SrNiIrP2 [I-4m2] was studied in r2SCAN, where its density of states at the Fermi energy including spin-orbit interaction equals 0.60 per eV per atom. Si on the B site (Si_B) in hexagonal Bi3(TeO6)(BO3) [P63] was studied in r2SCAN with HSE06 band edges, where its charge-state transition level (+1/-1) referenced to the VBM equals 2.82 eV and its charge-state transition level (+1/-1) under the CBM equals 1.21 eV. orthorhombic Ho2SiO4Se [Pbcm] (at T = 300 K) was studied in r2SCAN, where its cutoff frequency for 50% of the phonon heat transport equals 54 cm-1 and its cutoff frequency for 90% of the phonon heat transport equals 265 cm-1. Within r2SCAN, monoclinic GeP7 [P21/c] is found to have a main component Vzz of the EFG tensor at Ge of -10.4 ×10²¹ V/m², a quadrupole asymmetry parameter for germanium of 0.36, an absolute value of the nuclear quadrupole coupling constant of germanium of 49.1 MHz and a highest nuclear quadrupole resonance frequency of germanium of 8.09 MHz. Within r2SCAN, cubic Rh7Ge [Fm-3m] is found to have a DOS at EF of 0.87 per eV per atom. Within r2SCAN+rVV10, monoclinic GeTaF7 [P21/m] is found to have a NN Ta–F separation of 1.87 Å and a NN Ge–F separation of 1.92 Å. Holes in the valence band of monoclinic ZrCl4 [P2/c] was studied in HSE06 + spin-orbit coupling, where its thermoelectric power (TEP) at 900 K with doping of 1e+18 per cubic centimetre equals 820 μV/K, its thermoelectric power (TEP) at 900 K with doping of 1e+19 per cubic centimetre equals 622 μV/K, its thermoelectric power (TEP) at 900 K with doping of 1e+20 per cubic centimetre equals 424 μV/K and its thermoelectric power (TEP) at 900 K with doping of 1e+21 per cubic centimetre equals 228 μV/K. Within r2SCAN, orthorhombic La3Al9Ge2 [Immm] is found to have a plasma energy ħω_p of 4.26 eV, a Fermi-surface rms average of vF of 6.23 ×10⁵ m/s, a ρ0λ product of 18.3 ×10⁻¹⁶ Ω m², a smallest intraband plasma frequency of 3.51 eV, a largest principal plasma frequency of 4.67 eV and a ρλ product along the best axis of 16.2 ×10⁻¹⁶ Ω m². monoclinic CaVMoO6 [Cc] was studied in r2SCAN+U shifted to the HSE06 gap, where its index of refraction at 589 nm for light polarized 9° from the c-axis equals 2.04, its refractive index at 589 nm nearly normal to the bc plane equals 2.35 and its refractive index nb at 589 nm equals 2.39. Within r2SCAN, tetragonal CaMg3Rh4 [P4/mmm] is found to have a DOS at EF of 0.49 per eV per atom. rhombohedral Ba7Sn(BO3)6 [R-3] was studied in r2SCAN, where its Frohlich constant for electrons equals 3.59, its polaron binding energy E_pol (electron) equals 171 meV, its electron polaron effective mass equals 1.5 mₑ, its Fröhlich electron-phonon coupling parameter for holes equals 17.0 and its mean LO phonon frequency ωLO equals 45 meV. Within r2SCAN, orthorhombic Ba3Au2Al2 [Immm] is found to have a Ba 5d projected DOS at the Fermi level (states/eV per Ba atom) of 0.81, an Au 5d projected DOS at the Fermi level (states/eV per Au atom) of 0.056 and an Al 3p projected DOS at the Fermi level (states/eV per Al atom) of 0.54. Within r2SCAN, triclinic Zn8Be7PtS16 [P1] is found to have a computed band-gap energy of 0.7 eV. trigonal MgCrF6 [P312] was studied in r2SCAN+U, where its energy separation to the next valence band of the same spin equals 0.06 eV. Within r2SCAN with HSE06 band edges, interstitial Ag in monoclinic HfO2 [P21/c] (remark: further charges may be stable) is found to have a no. of unpaired e⁻ (charge +3) of 0.00, a no. of unpaired e⁻ (charge +2) of 1, a no. of unpaired e⁻ (charge +1) of 0.00 and a no. of unpaired e⁻ (charge -1) of 0.00. tetragonal Mg2AgInSe4 [I-42m] (biaxial ε∥ = +0.75%, (100) plane) was studied in EV93, where its mean electronic dielectric constant ε∞ equals 5.487 and its static refractive index n(0) averaged over directions equals 2.342.